DFT results

K4TeSe (P4/mmm) | PBE0@PBE | calculated bandgap energy: 3.54 eV
Pt6Al2Si (P-62m) | DFT (r2SCAN) | net spin moment: 0.00 μB per atom